Simulation summary

At the r2SCAN+rVV10 level, C13H9BF2N2S (Cc) shows a quadrupole coupling size (S) of 25.8 MHz and a highest NQR line (S) of 13.1 MHz.
According to r2SCAN+rVV10, ZrCl2 (P-1) has a nearest neighbours (Zr–Cl) of 2.48 Å.